crystal & symmetry & case & theory & result \\
\hline
V3AsTe3 & P63/m & at 300 K & r²SCAN & ω at 50% κ$_{ph}$ accumulation 36 cm⁻¹; ω at 90% κ$_{ph}$ accumulation 100 cm⁻¹ \\
AgK$_{2}$Cl$_{3}$F & Immm, #71 & - & r2SCAN+rVV10 & first-neighbor distance r(Ag–F) 2.17 Å; first-neighbor distance r(Ag–Cl) 2.44 Å; first-neighbor distance r(K–Cl) 3.10 Å \\
NbZrHfTe$_{6}$ & P3m1, #156 & - & r²SCAN & density of states within about 0.2 eV of the Fermi energy 0.424 states/eV per atom \\
Cd$_{3}$Ag$_{21}$Si$_{7}$BO$_{32}$ & R3, #146 & - & r²SCAN & ρ 6.64 g/cm³; Fermi-level density of states 0.34 per eV per atom \\